[DFT (r2SCAN)] CaNi2Ge2 in I4/mmm: square root of the mean-square Fermi velocity = 0.55 ×10⁶ m/s, logarithmic moment ωln of the Eliashberg function = 13 meV, Allen–Dynes root-mean-square phonon frequency ω2 = 17 meV, EPC constant λ × second moment of the phonon energy ⟨ω²⟩ = 130 meV², phonon energy at which the cumulative electron-phonon coupling λ(ω) reaches half its total = 13 meV, high-energy cut-off of the phonon spectrum = 32 meV
[DFT (r2SCAN)] PtSi₄P₄ in P1: formation energy per atom = -0.29 eV atom⁻¹
[r2SCAN+rVV10 with HSE06 band edges] Te₂O₃F₂ in P1̄, H interstitial defect (Hᵢ): emission linewidth at 300 K for hole capture by the 0 charge state = 0.82 eV
[DFT (r2SCAN)] Fe₃Co(110) slab in P4/mmm, FeCo-terminated, with 2 Fe beneath and, on the other side, terminated by 2 Fe, with FeCo beneath: average surface energy = 2.79 J m-2, mean surface stress (fxx + fyy)/2 (tension positive) = 1.9 N/m
[PET-MAD-S 1.6 (machine-learned potential)] ordered In₀.₇₅Ga₀.₂₅As in Amm2, (001) in-plane biaxial strain of +3%: V/N = 29.2 A^3/atom
[CHGNet 0.3.0 (machine-learned potential)] ordered Cd₀.₂₅Zn₀.₇₅Se in P4̄m2, (110) in-plane biaxial strain of -0.75%: lowest zone-center optical phonon frequency (negative if imaginary) = 25.87 1/cm
[DFT (r2SCAN)] Sc₂InGe₂ in P4/mbm: intensity reflection coefficient at 450 nm = 57 %, intensity reflection coefficient at 550 nm = 55 %, intensity reflection coefficient at 633 nm = 56 %, intensity reflection coefficient at 650 nm = 56 %
[DFT (r2SCAN)] CdSO₄·H₂O in P2₁/c, evaluated at temperature T = 300 K: lattice thermal conductivity = 1.5 W/m-K, isotope-pure lattice thermal conductivity (LTC) = 1.5 W/m-K, lattice thermal conductivity at a grain size of 100 nm = 1.3 W/m-K, lattice heat diffusivity = 0.68 mm²/s, CV = 2.21 MJ/(m³ K)
[r2SCAN+rVV10 shifted to the HSE06 gap] K₃Mg₂SnCl₉ in P3̄m1: no(589 nm) = 1.79, c-axis refractive index at 589 nm = 1.82
[DFT (r2SCAN)] LiCuNp2O2Te2 in P-4m2: cohesive energy of the solid = 5.11 eV atom⁻¹, density = 8.70 g/cm³, ΔEf with SOC = -2.004 eV atom⁻¹
[r2SCAN+rVV10] RbSnSb in R3m: Sb 5s orbital occupancy per atom = 1.7, occupied Sb 5s band center relative to the valence band maximum = -9.08 eV, Sb 5p orbital occupancy per atom = 3.6, occupied Sb 5p band center relative to the valence band maximum = -2.37 eV
[r2SCAN+U shifted to the HSE06 gap] Ca4Mg3FeSi8O24 in P1: energy at which direct absorption first reaches 1 per micrometre = 6.37 eV, calculated onset energy in excess of the band gap Eg = 2.44 eV, energy at which direct absorption first reaches 10 per micrometre = 7.28 eV, optical absorption coefficient for vertical transitions at a wavelength of 589 nm = 0.00 per μm, photovoltaic efficiency limit of a 0.5 μm film from direct optical transitions = 0.0 %
[DFT (r2SCAN)] SmMo6S8 in R-3 (remark: 4f levels left out): calculated energy gap = 0.00 eV; vs expt.: band gap 0 eV (Chevrel phase, a metal, no gap)
[DFT (r2SCAN)] Sc₂CoAl₈ in P4/mmm: unscreened plasma frequency = 4.31 eV, vF,rms = 6.02 ×10⁵ m/s, electrical resistivity times electron MFP = 17.4 ×10⁻¹⁶ Ω m², minimum plasma frequency = 2.82 eV, Drude plasma energy (maximum over directions) = 4.88 eV, ρλ along the most favorable axis = 14.1 ×10⁻¹⁶ Ω m²
[DFT (r2SCAN)] MnPdTe₄(010) slab in C2/m, 4.0 Å thick film (remark: doubtful): CBM depth below vacuum = 4.30 eV
[DFT (r2SCAN)] Ba₂Al₃Ge in Pmm2: average Bader charge of Ba = 1.21 e, average Bader charge of Al = -0.11 e, average Bader charge of Ge = -2.09 e
[HSE06 with spin-orbit coupling] SnSb2Te4 in R-3m: SOC-included electronic gap at the HSE06 level = 0.12 eV, E_inv (HSE06, negative for inverted bands) = -0.12 eV, HSE06 topological band gap = 0.12 eV
[DFT (r2SCAN)] Sr2PdTiO6 in I4/m: average Bader charge of Sr = 1.63 e, average Bader charge of Pd = 1.55 e, average Bader charge of Ti = 2.31 e, average Bader charge of O = -1.19 e
[DFT (r2SCAN)] Cs₂PaTe₃O₁₂ in R3̄m: average Bader charge of Cs = 0.91 e, average Bader charge of Pa = 3.00 e, average Bader charge of Te = 3.32 e, average Bader charge of O = -1.23 e
[DFT-PBEsol] Ti2CuPd5 in I4/mmm, -1.2% biaxial strain in the (001) plane: calculated energy gap = 0.00 eV
[DFT (r2SCAN)] 24R-SiC, self-trapped hole polaron (remark: no self-trapped carrier was found): self-trapping energy EST = 0.00 eV
[DFT (r2SCAN)] Mg₄Au₂Ge in R3̄m: bandwidth of hyperbolic dispersion = 0.00 eV, mean imaginary part of the interband dielectric function from 800 to 2500 nm = 48
[DFT (r2SCAN)] Pd₂Pt₈Cu in C2/m: mean imaginary part of the interband dielectric function from 800 to 2500 nm = 77
[DFT (r2SCAN)] CsInCdBr6 in P312: lowest zone-center optical phonon frequency (negative if imaginary) = 36.27 1/cm